Computed values

| Compound | Symmetry | Case | Method | Remark | Result |
|---|---|---|---|---|---|
| C12H12Cl2CoN2 | P-1, triclinic | - | r²SCAN+rVV10 shifted to the HSE06 gap | - | n(589 nm) at 42° from the a axis 1.63; refractive index at 589 nm at 31° to the c axis 1.77; RI at 589 nm (vibration direction 49° from b) 1.81 |
| BiSc4As2 | Cmcm, orthorhombic | - | r2SCAN | - | unscreened Drude plasma energy 2.25 eV; smallest principal Drude plasma energy ħω_p 1.23 eV; lowest plasmon frequency 15.92 eV; absorptance averaged over the solar spectrum in the opaque limit 58 %; luminous transmittance of a 10 nm thick film 30 %; spectral extent of optical hyperbolicity 0.00 eV |
| Ti2AuC | P63/mmc | - | LDA | - | V/N 13.2 Å³/atom |
| BaCoSi | P4/nmm | - | r²SCAN+rVV10 | - | elastic constant C11 107 GPa; elastic constant C12 17.7 GPa; elastic constant C13 15.0 GPa; elastic constant C33 33.8 GPa; elastic constant C44 4.8 GPa; elastic constant C66 52.2 GPa |
| Li2B12H12(201) slab | Fm-3, cubic | - | r2SCAN | perhaps lowered by a distortion | surface energy σ 0.06 J/m2 |
| MgTaN2 | P4/mmm | - | r2SCAN | - | λ_dip (reflectance) 470 nm; reflectivity at the dip wavelength 8 % |
| AlCu4 | I4/m, tetragonal | - | r2SCAN | - | EFG Vzz (Cu) -1.51 ×10²¹ V/m²; asymmetry parameter of the electric field gradient at Cu 0.96; magnitude of the Cu quadrupole coupling constant 8.05 MHz; highest nuclear quadrupole resonance frequency of copper 4.60 MHz; EFG Vzz (Al) 0.27 ×10²¹ V/m²; asymmetry parameter of the electric field gradient at Al 0.00 |
| Rb2TlNpSe4 | P2/m | - | HSE06 | - | theoretical band gap Eg 0.00 eV |
| Ti5C2N3 | P-6m2, hexagonal | - | r2SCAN | - | V/N 10.1 Å³/atom |
| Mg2ZnS3 | Cc | N on S's site, site 4a at 0.38 0.24 0.62 | r²SCAN with HSE06 band edges | further charges may be stable | zero-phonon line energy E_ZPL for capture of an electron by the defect with charge 0 3.04 eV; reorganisation energy λ for electron capture by a centre of charge 0 0.66 eV; average phonon energy ⟨ħω⟩ for electron trapping at a defect of charge 0 43 meV; Huang–Rhys factor (lower bound) for electron capture in the 0 charge state 15.5; classical activation energy for non-radiative electron capture by a centre of charge 0 2.15 eV; luminescence peak if a centre of charge 0 captures an electron radiatively 2.38 eV |
| CuBa2O2I | P21/m, monoclinic | - | r²SCAN+rVV10 | - | hull distance 8 meV atom⁻¹; cohesion energy 4.78 eV atom⁻¹; density 4.94 g/cc; E_form (SOC) -2.158 eV atom⁻¹ |
| UPb2Cl8 | C2/m, monoclinic | - | r²SCAN+rVV10 | - | hull distance 55 meV atom⁻¹; cohesion energy 3.81 eV atom⁻¹; density 4.77 g/cc |
| 6H-silicon carbide | - | electrons in the conduction band | r²SCAN + spin-orbit coupling | - | absolute Seebeck coefficient S(T = 300 K) at doping level N = 1e+18 cm⁻³ -555 μV K⁻¹; absolute Seebeck coefficient S(T = 300 K) at doping level N = 1e+19 cm⁻³ -357 μV K⁻¹; absolute Seebeck coefficient S(T = 300 K) at doping level N = 1e+20 cm⁻³ -166 μV K⁻¹; absolute Seebeck coefficient S(T = 300 K) at doping level N = 1e+21 cm⁻³ -42 μV K⁻¹ |
| SrNb2O6 (strontium metaniobate) | P-31m, trigonal | biaxially strained by -2.4% in the (0001) plane | PBEsol | doubtful: two programs disagree under PBEsol | energy difference ΔE with respect to the unstrained lattice 16.15 meV atom⁻¹ |
| Cu6TaO8 | F222 | - | r²SCAN+U | - | minimum Cu–O interatomic distance 1.90 Å; minimum Ta–O interatomic distance 2.12 Å |
| CaSe4Br6 | P-1 | - | r²SCAN+rVV10 | - | EFG Vzz (Ca) -2.68 ×10²¹ V/m²; asymmetry parameter of the electric field gradient at Ca 0.49; magnitude of the Ca quadrupole coupling constant 2.64 MHz; highest nuclear quadrupole resonance frequency of calcium 0.552 MHz |